{"formula": "V3Te", "sg": "Pm-3n", "case": "double counting: fixed, kelvin: 600", "xc": "PBEsol+DMFT at 600 K with a fixed double counting, paramagnetic", "DMFT-calculated electronic gap of the paramagnet [eV]": 0.0, "DMFT mass enhancement 1/Z": 1.3, "γ_DMFT per f.u. [mJ/(mol K²)]": 7.8, "largest screened local moment along one axis from paramagnetic DMFT [μB]": 0.1, "largest equal-time local moment along one axis in DMFT [μB]": 1.89}
{"formula": "LaCo2", "sg": "R3m", "case": "double counting: fixed, kelvin: 600", "xc": "PBEsol+DMFT at 600 K with a fixed double counting, paramagnetic", "DMFT-calculated electronic gap of the paramagnet [eV]": 0.0, "DMFT mass enhancement 1/Z": 2.0, "γ_DMFT per f.u. [mJ/(mol K²)]": 30.1, "largest screened local moment along one axis from paramagnetic DMFT [μB]": 0.6, "largest equal-time local moment along one axis in DMFT [μB]": 1.56}
{"formula": "ScFeMnO4", "sg": "P-4m2", "case": "double counting: following, kelvin: 600", "xc": "PBEsol+DMFT at 600 K, paramagnetic", "DMFT-calculated electronic gap of the paramagnet [eV]": 3.2, "largest screened local moment along one axis from paramagnetic DMFT [μB]": 4.8, "largest equal-time local moment along one axis in DMFT [μB]": 4.79}
{"formula": "YMnBr", "sg": "P-3m1", "case": "u: 6.0, j: 0.82, double counting: following, kelvin: 600", "xc": "PBEsol+DMFT at 600 K with U = 6 eV and J = 0.82 eV, paramagnetic", "DMFT-calculated electronic gap of the paramagnet [eV]": 0.0, "DMFT mass enhancement 1/Z": 1.6, "γ_DMFT per f.u. [mJ/(mol K²)]": 5.5, "largest screened local moment along one axis from paramagnetic DMFT [μB]": 0.6, "largest equal-time local moment along one axis in DMFT [μB]": 2.32}
{"formula": "Ni16Zr3Y5As12", "sg": "P-62m", "xc": "PBEsol+DMFT at 600 K with a fixed double counting, paramagnetic", "DMFT-calculated electronic gap of the paramagnet [eV]": 0.0, "DMFT mass enhancement 1/Z": 1.3, "γ_DMFT per f.u. [mJ/(mol K²)]": 53.8, "largest equal-time local moment along one axis in DMFT [μB]": 0.99, "largest screened local moment along one axis from paramagnetic DMFT [μB]": 0.1}
{"formula": "NbFeI6", "sg": "P-31m", "case": "double counting: fixed, kelvin: 600", "xc": "PBEsol+DMFT at 600 K with a fixed double counting, paramagnetic", "DMFT-calculated electronic gap of the paramagnet [eV]": 0.0, "largest screened local moment along one axis from paramagnetic DMFT [μB]": 3.3, "largest equal-time local moment along one axis in DMFT [μB]": 3.40}
{"formula": "CrY3O6", "sg": "R3", "case": "double counting: following, kelvin: 1200", "xc": "PBEsol+DMFT at 1200 K, paramagnetic", "DMFT-calculated electronic gap of the paramagnet [eV]": 3.4, "largest screened local moment along one axis from paramagnetic DMFT [μB]": 2.9, "largest equal-time local moment along one axis in DMFT [μB]": 3.08}
{"formula": "NiMnS2", "sg": "R-3m", "case": "double counting: following, kelvin: 600", "xc": "PBEsol+DMFT at 600 K, paramagnetic", "DMFT-calculated electronic gap of the paramagnet [eV]": 2.3, "largest screened local moment along one axis from paramagnetic DMFT [μB]": 4.7, "largest equal-time local moment along one axis in DMFT [μB]": 4.75}
{"formula": "MnHfH3", "sg": "Cmcm", "xc": "PBEsol+DMFT at 600 K with a fixed double counting, paramagnetic", "DMFT-calculated electronic gap of the paramagnet [eV]": 0.0, "DMFT mass enhancement 1/Z": 1.8, "γ_DMFT per f.u. [mJ/(mol K²)]": 10.7, "equal-time local moment from DMFT [μB]": 1.87, "long-time μ_loc (DMFT) [μB]": 0.6}
{"formula": "MnLiS2", "sg": "C2/m", "case": "u: 4.0, kelvin: 600", "xc": "PBEsol+DMFT at 600 K with U = 4 eV, paramagnetic", "DMFT-calculated electronic gap of the paramagnet [eV]": 0.5, "largest screened local moment along one axis from paramagnetic DMFT [μB]": 4.0, "largest equal-time local moment along one axis in DMFT [μB]": 4.06}
{"formula": "Al4Fe8Th", "sg": "I4/mmm", "case": "double counting: fixed, kelvin: 600", "xc": "PBEsol+DMFT at 600 K with a fixed double counting, paramagnetic", "DMFT-calculated electronic gap of the paramagnet [eV]": 0.0, "DMFT mass enhancement 1/Z": 3.0, "γ_DMFT per f.u. [mJ/(mol K²)]": 224.4, "largest screened local moment along one axis from paramagnetic DMFT [μB]": 1.5, "largest equal-time local moment along one axis in DMFT [μB]": 2.21}
{"formula": "FeSb2", "sg": "Pnnm", "case": "double counting: fixed, kelvin: 600", "expt.": "FeSb2 (Pnnm): band gap 0.05 eV", "xc": "PBEsol+DMFT at 600 K with a fixed double counting, paramagnetic", "DMFT-calculated electronic gap of the paramagnet [eV]": 0.0, "DMFT mass enhancement 1/Z": 2.6, "γ_DMFT per f.u. [mJ/(mol K²)]": 33.7, "largest screened local moment along one axis from paramagnetic DMFT [μB]": 1.1, "largest equal-time local moment along one axis in DMFT [μB]": 1.92}
{"formula": "Co4Sb2O7", "sg": "P3m1", "case": "double counting: following, kelvin: 1200", "xc": "PBEsol+DMFT at 1200 K, paramagnetic", "DMFT-calculated electronic gap of the paramagnet [eV]": 3.4, "largest screened local moment along one axis from paramagnetic DMFT [μB]": 2.9, "largest equal-time local moment along one axis in DMFT [μB]": 2.90}
{"formula": "YNi4P2", "sg": "P42/mnm", "xc": "PBEsol+DMFT at 600 K with a fixed double counting, paramagnetic", "DMFT-calculated electronic gap of the paramagnet [eV]": 0.0, "DMFT mass enhancement 1/Z": 1.4, "γ_DMFT per f.u. [mJ/(mol K²)]": 13.7, "largest equal-time local moment along one axis in DMFT [μB]": 1.01, "largest screened local moment along one axis from paramagnetic DMFT [μB]": 0.1}
{"formula": "VTeS", "sg": "C2/m", "case": "j: 0.32, double counting: fixed, kelvin: 600", "xc": "PBEsol+DMFT at 600 K with J = 0.32 eV and a fixed double counting, paramagnetic", "DMFT-calculated electronic gap of the paramagnet [eV]": 0.0, "DMFT mass enhancement 1/Z": 1.5, "γ_DMFT per f.u. [mJ/(mol K²)]": 9.8, "largest screened local moment along one axis from paramagnetic DMFT [μB]": 0.4, "largest equal-time local moment along one axis in DMFT [μB]": 1.76}
{"formula": "VN2H2", "sg": "P-3m1", "case": "double counting: fixed, kelvin: 600", "xc": "PBEsol+DMFT at 600 K with a fixed double counting, paramagnetic", "DMFT-calculated electronic gap of the paramagnet [eV]": 0.0, "DMFT mass enhancement 1/Z": 2.1, "γ_DMFT per f.u. [mJ/(mol K²)]": 16.9, "largest screened local moment along one axis from paramagnetic DMFT [μB]": 0.6, "largest equal-time local moment along one axis in DMFT [μB]": 1.70}
{"formula": "Fe2MoGa", "sg": "Fm-3m", "case": "double counting: fixed, kelvin: 600", "xc": "PBEsol+DMFT at 600 K with a fixed double counting, paramagnetic", "DMFT-calculated electronic gap of the paramagnet [eV]": 0.0, "DMFT mass enhancement 1/Z": 2.4, "γ_DMFT per f.u. [mJ/(mol K²)]": 31.6, "largest screened local moment along one axis from paramagnetic DMFT [μB]": 0.8, "largest equal-time local moment along one axis in DMFT [μB]": 1.93}
{"formula": "AlCr2V2C3 MAX phase", "case": "double counting: fixed, kelvin: 600", "xc": "PBEsol+DMFT at 600 K with a fixed double counting, paramagnetic", "DMFT-calculated electronic gap of the paramagnet [eV]": 0.0, "DMFT mass enhancement 1/Z": 1.5, "γ_DMFT per f.u. [mJ/(mol K²)]": 19.4, "largest screened local moment along one axis from paramagnetic DMFT [μB]": 0.5, "largest equal-time local moment along one axis in DMFT [μB]": 2.01}
{"formula": "CoTiH", "sg": "Pmma", "case": "double counting: fixed, kelvin: 600", "xc": "PBEsol+DMFT at 600 K with a fixed double counting, paramagnetic", "DMFT-calculated electronic gap of the paramagnet [eV]": 0.0, "DMFT mass enhancement 1/Z": 1.5, "γ_DMFT per f.u. [mJ/(mol K²)]": 10.8, "largest screened local moment along one axis from paramagnetic DMFT [μB]": 0.4, "largest equal-time local moment along one axis in DMFT [μB]": 1.63}
{"formula": "BiNi9", "sg": "I4/mmm", "case": "double counting: fixed, kelvin: 600", "xc": "PBEsol+DMFT at 600 K with a fixed double counting, paramagnetic", "DMFT-calculated electronic gap of the paramagnet [eV]": 0.0, "DMFT mass enhancement 1/Z": 2.2, "γ_DMFT per f.u. [mJ/(mol K²)]": 163.8, "largest screened local moment along one axis from paramagnetic DMFT [μB]": 0.3, "largest equal-time local moment along one axis in DMFT [μB]": 1.04}
{"formula": "rutile MnO2", "case": "double counting: following, kelvin: 600", "expt.": "MnO2 (β, P42/mnm): band gap 0.26 eV", "xc": "PBEsol+DMFT at 600 K, paramagnetic", "DMFT-calculated electronic gap of the paramagnet [eV]": 1.6, "largest screened local moment along one axis from paramagnetic DMFT [μB]": 2.9, "largest equal-time local moment along one axis in DMFT [μB]": 3.12}
{"formula": "Co2LaAs2", "sg": "I4/mmm", "case": "double counting: fixed, kelvin: 600", "xc": "PBEsol+DMFT at 600 K with a fixed double counting, paramagnetic", "DMFT-calculated electronic gap of the paramagnet [eV]": 0.0, "DMFT mass enhancement 1/Z": 1.9, "γ_DMFT per f.u. [mJ/(mol K²)]": 43.5, "largest screened local moment along one axis from paramagnetic DMFT [μB]": 0.5, "largest equal-time local moment along one axis in DMFT [μB]": 1.44}
{"formula": "CsCu3CdF12", "sg": "R-3m", "case": "double counting: following, kelvin: 600", "xc": "PBEsol+DMFT at 600 K, paramagnetic", "DMFT-calculated electronic gap of the paramagnet [eV]": 3.9, "largest screened local moment along one axis from paramagnetic DMFT [μB]": 1.8, "largest equal-time local moment along one axis in DMFT [μB]": 1.84}
{"formula": "HgNi3N", "sg": "Pm-3m", "xc": "PBEsol+DMFT at 600 K with a fixed double counting, paramagnetic", "DMFT-calculated electronic gap of the paramagnet [eV]": 0.0, "DMFT mass enhancement 1/Z": 1.5, "γ_DMFT per f.u. [mJ/(mol K²)]": 9.1, "largest equal-time local moment along one axis in DMFT [μB]": 1.02, "largest screened local moment along one axis from paramagnetic DMFT [μB]": 0.1}